- monoclinic SrGa2O4 (P2_1, No. 4), nitrogen atom occupying an oxygen lattice site, site at 0.43 0.17 0.26, multiplicity 2, Wyckoff letter a: r2SCAN with HSE06 band edges unpaired-spin count for q = +1 2, unpaired-spin count for q = 0 1, unpaired-spin count for q = -1 0.00
- tetragonal Ti3Mo2Pd (P4/mmm, No. 123): r2SCAN interband part of Im ε(ω) at a photon energy of 3 eV 18, interband part of Im ε(ω) at a photon energy of 5 eV 13
- tetragonal Cu2GaPSe4 (I-42m, No. 121): PET-OMat-S (machine-learned potential) lowest zone-centre optic mode frequency (negative when imaginary) 47.86 1/cm
- triclinic C10H12N4O5S (P1, No. 1): r2SCAN+rVV10 energy above the hull (EAH) 192 meV/atom, cohesive energy of the solid 4.81 eV atom⁻¹, mass density 1.71 g/cm^3